DFT results

When rock-salt gadolinium bismuthide is calculated with CHGNet 0.3.0 (machine-learned potential), the cell volume V is 261.6 Å³ and the number of atoms in the cell is 8.